According to AFQMC, iodine chloride (ICl) in Cmcm has a cohesive energy per atom of 1.528 eV atom⁻¹.

According to AFQMC, PbSnS₂ in Cm has a cohesive energy per atom of 3.696 eV atom⁻¹.